First-principles data

1. Zr6ReOs2 [Cmcm], (010) surface: r²SCAN E$_{vac}$ − E$_F$ 3.04 eV